DFT results

CaRh2In (space group P4/mmm) by r²SCAN -> ε2^inter(3 eV) 9.6, ε2^inter(5 eV) 8.2